Calculated properties

Within r2SCAN+rVV10, Rb<sub>2</sub>TlTaS<sub>4</sub> [I-4] is found to have a field gradient Vzz (S) of -1.30 ×10²¹ V/m², a field gradient's asymmetry (S) of 0.97, a quadrupole coupling size (S) of 2.19 MHz and a highest NQR line (S) of 1.26 MHz. Within DFT-LDA, Au<sub>2</sub>In<sub>2</sub>Sn [P-3m1] (remark: doubtful: the k-mesh, or the interpolation on it, may be too coarse) is found to have a density of states within about 0.2 eV of the Fermi level of 0.392 states/eV per atom. Fe3CuSi4 [R3] was studied in PBEsol+DMFT, where its computed band gap equals 0.0 eV. Cu<sub>2</sub>CdGeTe<sub>4</sub>(001) on CuAlS<sub>2</sub>(110) was studied in r2SCAN+rVV10, where its work of separation equals 0.30 J/m², its shortest distance across equals 2.31 Å and its interface dipole equals -0.48 eV. Y2ScInN4 [Cmmm] was studied in PET-OMAD-S (machine-learned potential), where its lowest optical phonon at the zone centre (negative if imaginary) equals 92.31 cm⁻¹. Within r2SCAN meta-GGA, Mg<sub>2</sub>In<sub>3</sub>GaO<sub>8</sub> [R-3m] is found to have a static dielectric constant of 10. Sr3Zn4In2 [C2/m] was studied in r2SCAN meta-GGA, where its elastic constant (C46) equals -4.8 GPa. magnesium carbodiimide (MgCN<sub>2</sub>) [R-3m] was studied in G0W0+BSE, where its binding energy of the lowest direct exciton equals 1.432 eV and its refractive index at 589 nm with excitons equals 1.819. Within r2SCAN meta-GGA, Mn<sub>2</sub>Co<sub>3</sub>Ge [Cmmm] is found to have an elastic constant (C11) of 342 GPa, an elastic constant (C12) of 71.0 GPa, an elastic constant (C13) of 135 GPa, an elastic constant (C22) of 330 GPa, an elastic constant (C23) of 121 GPa and an elastic constant (C33) of 276 GPa. Within DFT (PBEsol), MgHg<sub>2</sub>S<sub>3</sub> [Immm] is found to have a density of 7.348 g/cm³, a mean distance to the nearest neighbour of 2.645 Å, a lattice constant a of 3.834 Å, a lattice constant b of 5.309 Å, a lattice constant c of 11.58 Å and a mean distance from the Hg site to its 6 nearest neighbours of 2.729 Å. Within rVV10, ordered In<sub>1.5</sub>Al<sub>0.5</sub>S<sub>3</sub> [Cm] is found to have a lowest optical phonon at the zone centre (negative if imaginary) of -42.52 cm⁻¹. Within r2SCAN+rVV10, Er4GaTe3 [Cmmm] (remark: 4f moments left out) is found to have a net magnetic moment of 0.0 μB per atom. Within r2SCAN+rVV10, C<sub>9</sub>H<sub>16</sub>O<sub>3</sub> [P2<sub>1</sub>] is found to have a hole mass (along b) of 7.4 m_e. Rb4Mg3Hg3Te8 [C2] was studied in HSE06 hybrid DFT, where its computed least direct gap equals 2.44 eV and its computed band gap with spin-orbit coupling equals 2.23 eV. Within r2SCAN meta-GGA, Ba3Cu2Ga3 [C2/m] is found to have a reflectance (450 nm) of 45 %, a reflectance (550 nm) of 59 %, a reflectance (633 nm) of 59 % and a reflectance (650 nm) of 59 %. Within vdW-DF2, Heusler NbCo<sub>2</sub>Al [Fm-3m] (-1% uniaxial strain along [001]) is found to have a volume of 14 Å³ per atom. Within r2SCAN with HSE06 band edges, Al<sub>Zn</sub> in Cd<sub>2</sub>ZnS<sub>3</sub> [Imm2] (in the growth that favours it most) is found to have a formation energy with Fermi level in mid gap of -0.68 eV. Ba<sub>2</sub>CaBi<sub>2</sub> [Ibam] was studied in r2SCAN+rVV10, where its electron density of states mass equals 0.39 m_e, its effective density of conduction states at 300 K equals 6e+18 per cm³, its distance to the next conduction band equals 0.08 eV, its hole mass equals 0.36 m_e, its hole density of states mass equals 0.49 m_e and its effective density of valence states at 300 K equals 8.6e+18 per cm³. Within r2SCAN meta-GGA, Ag<sub>3</sub>SbS<sub>4</sub> [Pmn2<sub>1</sub>] is found to have a bulk over shear modulus of 4.31, a longitudinal sound speed of 3.68 km/s, a transverse sound speed of 1.55 km/s, a mean sound speed of 1.75 km/s, a Debye temperature of 180 K and a minimum lattice thermal conductivity of 0.45 W/(m K). Within r2SCAN+rVV10 with HSE06 band edges, monolayer SnSe on NiSi2(110) (remark: this method failed a lab check: a barrier's change between two contacts, against spectra) is found to have an electron barrier of 0.913 eV and a hole barrier of 0.632 eV. AgCuIn<sub>2</sub>S<sub>4</sub> [I-42m] was studied in SevenNet-l3i5 (machine-learned potential), where its shear modulus (Hill average) equals 18.34 GPa, its Young's modulus (Hill average) equals 49.81 GPa, its elastic constant C11 equals 74.47 GPa, its elastic constant C12 equals 53.33 GPa, its elastic constant C13 equals 49.73 GPa and its elastic constant C33 equals 71.50 GPa. AgPd2F5 [C2/m] was studied in r2SCAN meta-GGA, where its formation energy equals -1.3 eV per atom. Within r2SCAN meta-GGA, Hf<sub>2</sub>PtZn [P4/mmm] is found to have an interband ε2 (3 eV) of 11 and an interband ε2 (5 eV) of 12. MgCdPb<sub>2</sub>As<sub>4</sub> [I-4] (on the lattice of MgCdPb2P4) was studied in SevenNet-l3i5 (machine-learned potential), where its lowest optical phonon at the zone centre (negative if imaginary) equals 31.20 cm⁻¹. Within r2SCAN+U, SrNi2F8 [C2] is found to have a computed band gap of 1.2 eV. Within r2SCAN meta-GGA, CaPdAl [Pbcm] is found to have an elastic constant (C11) of 96.4 GPa, an elastic constant (C12) of 55.1 GPa, an elastic constant (C13) of 28.1 GPa, an elastic constant (C22) of 112 GPa, an elastic constant (C23) of 61.9 GPa and an elastic constant (C33) of 125 GPa. Within PBE0, B on Mg's site next to interstitial H in MgO [Fm-3m] (remark: at or just beyond a band edge in HSE06) is found to have a transition level above valence band (0/-2) of 7.05 eV and a transition level below conduction band (0/-2) of 0.23 eV. Within r2SCAN meta-GGA, Sr<sub>2</sub>Cu<sub>3</sub>AgGe<sub>4</sub> [P-4m2] is found to have a volume of 19 Å³ per atom. Electrons in YScO2Se [P21/m] was studied in HSE06+SOC, where its Seebeck coefficient at 300 K (doping 1e+18 per cm³) equals -511 μV/K, its Seebeck coefficient at 300 K (doping 1e+19 per cm³) equals -314 μV/K, its Seebeck coefficient at 300 K (doping 1e+20 per cm³) equals -136 μV/K and its Seebeck coefficient at 300 K (doping 1e+21 per cm³) equals -36 μV/K. Within PET-MAD-S 1.6 (machine-learned potential), NaBiSSe [R3m] is found to have a formation energy of -0.9 eV per atom. Al<sub>2</sub>GeS [I-42d] was studied in r2SCAN meta-GGA (remark: signs depend on the cell's orientation), where its piezoelectric strain coefficient (d14) equals 4.4 pC/N and its piezoelectric strain coefficient (d36) equals 2.5 pC/N. Within DFT (PBEsol), ordered Mg<sub>0.8</sub>Cd<sub>0.2</sub>Te [I-4m2] is found to have a static dielectric constant of 9.